Calculated properties

Ca2Ir4ZnAs3 (P-4m2) by r2SCAN -> field gradient Vzz (Ca) 1.03 ×10²¹ V/m², field gradient's asymmetry (Ca) 0.24, quadrupole coupling size (Ca) 1.01 MHz, highest NQR line (Ca) 0.215 MHz, field gradient Vzz (Zn) -0.04 ×10²¹ V/m²
TiPd5Au6 (Cmmm) by r2SCAN -> field gradient Vzz (Ti) -0.72 ×10²¹ V/m², field gradient's asymmetry (Ti) 0.95, quadrupole coupling size (Ti) 4.28 MHz, highest NQR line (Ti) 0.828 MHz
cesium sodium scandium chloride double perovskite, ε$_{biax}$ = +2% in the (001) plane, all other strains zero by mBEEF -> theoretical band gap 4.47 eV
BaCdAu2Ga (I-4m2) by PET-OMat-S (machine-learned potential) -> lowest optical phonon at the zone centre (negative if imaginary) 38.70 cm⁻¹